Calculated properties

Compound, Space group, Functional, Result
NaNdZr2O6, Fm-3m, PBE, unit cell volume 566.7 Å³; number of atoms in the cell 40
SrMnF5, C2/c, r2SCAN+U, volume of the conventional unit cell 450.2 Å³; number of atoms in the cell 28